DFT results

Crystal & Symmetry & Functional & Result \\
\hline
lanthanum magnesium gold phosphide LaMgAuP$_2$ & P3m1 & r2SCAN meta-GGA & density-of-states mass of conduction electrons 1.6 m_0; effective DOS N$_c$ (T = 300 K) 5.2e+19 per cm³; energy difference between the first and second conduction bands 1.12 eV; effective mass (holes) 0.38 m_0; hole DOS mass m$_{dh}$ 0.73 m_0; VB effective density of states at room temperature 1.6e+19 per cm³ \\
rhodium platinum zinc silicide RhPtZn$_4$Si$_2$ & P$\bar{6}$m2 & r2SCAN meta-GGA & bulk modulus 151 GPa \\